Computed values

At the r2SCAN level, Ta$_5$Ga$_3$ (space group I4/mcm, #140) (remark: metallic, and in good metals electrons carry most of the heat) shows a K/μ of 1.81, a longitudinal sound velocity of 4.98 km/s, a shear wave velocity of 2.81 km/s, an average acoustic velocity of 3.12 km/s, a Debye temperature of 364 K and a minimum lattice thermal conductivity of 0.90 W/m-K.
According to r2SCAN, Y3GaC3 (space group Pmma) (remark: metallic, and in good metals electrons carry most of the heat) has a K/μ of 1.62, a longitudinal sound velocity of 5.68 km/s, a shear wave velocity of 3.31 km/s, an average acoustic velocity of 3.67 km/s, a Debye temperature of 418 K and a minimum lattice thermal conductivity of 1.0 W/m-K.
According to r2SCAN, Sc4PN2 (space group Cmcm) (remark: metallic, and in good metals electrons carry most of the heat) has a K/μ of 1.46, a longitudinal sound velocity of 8.40 km/s, a shear wave velocity of 5.03 km/s, an average acoustic velocity of 5.56 km/s, a Debye temperature of 679 K and a minimum lattice thermal conductivity of 1.7 W/m-K.
At the r2SCAN level, Sr$_6$Bi$_2$Al$_{12}$O$_{27}$ (space group R3, #146) shows a K/μ of 1.77, a longitudinal sound velocity of 6.03 km/s, a shear wave velocity of 3.42 km/s, an average acoustic velocity of 3.80 km/s, a Debye temperature of 471 K and a minimum lattice thermal conductivity of 1.2 W/m-K.
At the r2SCAN+rVV10 level, CrMo2Se2S4 (space group R3m) shows a K/μ of 1.55, a longitudinal sound velocity of 4.26 km/s, a shear wave velocity of 2.51 km/s, an average acoustic velocity of 2.78 km/s, a Debye temperature of 312 K and a minimum lattice thermal conductivity of 0.73 W/m-K.
According to r2SCAN, Ag$_3$Au$_2$ (space group Immm, #71) (remark: metallic, and in good metals electrons carry most of the heat) has a K/μ of 4.16, a longitudinal sound velocity of 3.44 km/s, a shear wave velocity of 1.47 km/s, an average acoustic velocity of 1.66 km/s, a Debye temperature of 191 K and a minimum lattice thermal conductivity of 0.53 W/m-K.
According to r2SCAN, Hf2Zn2Al (space group Cmmm) (remark: metallic, and in good metals electrons carry most of the heat) has a K/μ of 1.60, a longitudinal sound velocity of 4.74 km/s, a shear wave velocity of 2.77 km/s, an average acoustic velocity of 3.07 km/s, a Debye temperature of 354 K and a minimum lattice thermal conductivity of 0.86 W/m-K.
At the r2SCAN+rVV10 level, C12H20N4O12P4 (space group P-1) shows a K/μ of 2.72, a longitudinal sound velocity of 4.35 km/s, a shear wave velocity of 2.16 km/s, an average acoustic velocity of 2.42 km/s, a Debye temperature of 341 K and a minimum lattice thermal conductivity of 1.1 W/m-K.
At the r2SCAN level, CaRu$_6$P$_4$ (space group P$\bar{6}$m2, #187) (remark: metallic, and in good metals electrons carry most of the heat) shows a K/μ of 2.18, a longitudinal sound velocity of 6.75 km/s, a shear wave velocity of 3.60 km/s, an average acoustic velocity of 4.02 km/s, a Debye temperature of 498 K and a minimum lattice thermal conductivity of 1.3 W/m-K.
According to r2SCAN, Er$_2$Pt (space group Pnma, #62) (remark: metallic, and in good metals electrons carry most of the heat) has a K/μ of 2.99, a longitudinal sound velocity of 3.08 km/s, a shear wave velocity of 1.48 km/s, an average acoustic velocity of 1.67 km/s, a Debye temperature of 172 K and a minimum lattice thermal conductivity of 0.40 W/m-K.
At the r2SCAN+rVV10 level, C$_{12}$H$_{10}$F$_3$N$_3$O (space group P$\bar{1}$, #2) shows a K/μ of 2.32, a longitudinal sound velocity of 3.47 km/s, a shear wave velocity of 1.81 km/s, an average acoustic velocity of 2.03 km/s, a Debye temperature of 282 K and a minimum lattice thermal conductivity of 0.86 W/m-K.
At the r2SCAN+rVV10 level, HfSnSe$_3$ (space group P2$_1$/m, #11) shows a K/μ of 1.91, a longitudinal sound velocity of 2.83 km/s, a shear wave velocity of 1.57 km/s, an average acoustic velocity of 1.75 km/s, a Debye temperature of 174 K and a minimum lattice thermal conductivity of 0.37 W/m-K.
According to r2SCAN, Ti$_4$Pd$_3$Al$_2$ (space group C2/m, #12) (remark: metallic, and in good metals electrons carry most of the heat) has a K/μ of 3.04, a longitudinal sound velocity of 5.50 km/s, a shear wave velocity of 2.63 km/s, an average acoustic velocity of 2.96 km/s, a Debye temperature of 354 K and a minimum lattice thermal conductivity of 0.96 W/m-K.
At the r2SCAN level, InTaO$_4$ (indium orthotantalate) (space group C2/m, #12) shows a K/μ of 3.60, a longitudinal sound velocity of 5.87 km/s, a shear wave velocity of 2.65 km/s, an average acoustic velocity of 2.98 km/s, a Debye temperature of 366 K and a minimum lattice thermal conductivity of 1.1 W/m-K.
At the r2SCAN level, ZrRuGe (space group Ima2, #46) (remark: metallic, and in good metals electrons carry most of the heat) shows a K/μ of 1.92, a longitudinal sound velocity of 6.06 km/s, a shear wave velocity of 3.36 km/s, an average acoustic velocity of 3.74 km/s, a Debye temperature of 438 K and a minimum lattice thermal conductivity of 1.1 W/m-K.
At the r2SCAN level, Sc$_2$SiP (space group Cmcm, #63) (remark: metallic, and in good metals electrons carry most of the heat) shows a K/μ of 1.48, a longitudinal sound velocity of 7.57 km/s, a shear wave velocity of 4.51 km/s, an average acoustic velocity of 4.99 km/s, a Debye temperature of 561 K and a minimum lattice thermal conductivity of 1.3 W/m-K.